Calculated properties

Calculations on LaPtSi2 [Cmcm, no. 63] with PBEsol with spin–orbit coupling yield an EPC constant λ of 0.37, a partial λ of the lowest three phonon branches relative to λ_tot of 15 %, a critical temperature for superconductivity of 0.16 K, a T_c (anisotropic) of 0.18 K, a McMillan T_c of 0.19 K and a Tc (Allen-Dynes) of 0.19 K.